Computed values

DFT-HSE06 gives GaInRh3S2 (R-3m, #166) a bulk elastic modulus of 122 GPa.
DFT-r2SCAN gives alpha-CuO3V a bulk elastic modulus of 128 GPa.
r²SCAN+U gives Fe3O24P6Sn2Ti (R3, #146) a bulk elastic modulus of 62 GPa.
DFT-r2SCAN gives Hf2KN5Sc2 (R-3m, #166) a bulk elastic modulus of 164 GPa.
DFT-r2SCAN predicts that Nd3O7Sb (Cmcm, #63) has a bulk elastic modulus of 158 GPa.
DFT-r2SCAN predicts that CoIrTi4 (P4/mmm, #123) has a bulk elastic modulus of 164 GPa.
DFT-PBEsol gives Ca2PBr (R-3m) a bulk elastic modulus of 38 GPa.
DFT-PBEsol predicts that ordered Cd0.8Hg0.2Se0.2Te0.8 (I-4, #82) has a bulk elastic modulus of 44 GPa.